First-principles data

Within r2SCAN+rVV10, CuSeSnTe2Y (Cmcm, No. 63) is found to have a ΔE(VB1–VB2) of 0.05 eV.
S2Si (Pna21, No. 33) was studied in r2SCAN shifted to the HSE06 gap, where its photon energy at which the direct absorption coefficient reaches 1 μm⁻¹ equals 4.32 eV, its computed blueshift of the absorption onset from the bandgap equals 0.14 eV, its photon energy at which the direct absorption coefficient reaches 10 μm⁻¹ equals 4.51 eV, its direct absorption coefficient at 589 nm equals 0.00 per μm and its ideal solar cell efficiency η (thickness L = 0.5 μm, direct absorption) equals 0.0 %.
Al3Ca2Mg (R-3m, No. 166) was studied in DFT-HSE06, where its lowest optical phonon frequency at Γ (imaginary shown as negative) equals 157.9 1/cm.
IrMgZr (Pnma, No. 62) was studied in DFT-r2SCAN, where its mean net atomic charge of Mg from Bader analysis equals 1.51 e, its mean net atomic charge of Zr from Bader analysis equals 1.50 e and its mean net atomic charge of Ir from Bader analysis equals -3.01 e.
Within DFT-PBEsol, Au3Zn (P4/mmm) (remark: without LO-TO splitting) is found to have a top zone-centre optical mode of 177 1/cm.
HfRuSi (Ima2, No. 46) was studied in DFT-r2SCAN, where its G equals 121 GPa, its Young's modulus equals 305 GPa, its Poisson's ratio (μ) equals 0.26, its ρ equals 11 g/cm^3, its bulk modulus equals 215 GPa and its Ranganathan–Ostoja-Starzewski anisotropy index equals 0.12.
Within DFT-r2SCAN, As2Ni3Sr (C2/m, No. 12) is found to have a Re εr at 633 nm wavelength of -0.92 and an absorptive part ε2 of the complex permittivity for 633 nm light of 12.
Within r2SCAN+rVV10, Fr2TaBr6 (Fm-3m) is found to have a volume of 35.0 Å³ per atom.
BeP3SbSi2Zn (P1, No. 1) was studied in DFT-HSE06, where its computed energy gap equals 1.47 eV.
Within Stillinger-Weber (force field), Hg3Zn5S6Te2 (P3m1) is found to have a lowest optical phonon frequency at Γ (imaginary shown as negative) of 24.23 1/cm.
C15H14FNO4 (Pc) was studied in r2SCAN + spin-orbit coupling, where its valence-band spin-splitting energy equals 0.00 meV and its spin-orbit-induced spin splitting in the conduction band equals 0.00 meV.
Within r2SCAN+rVV10, amorphous As40Te25S35 (remark: a learned potential made the glass; its conductivities tend to be high) is found to have a minimum thermal conductivity κ_min at 300 K from the Cahill model of 0.28 W/mK, a κ_min (Cahill-Pohl, high-T limit) of 0.28 W/mK, a longitudinal acoustic (LA) sound velocity vLA of 2.34 km s⁻¹ and a transverse sound velocity of 1.23 km s⁻¹.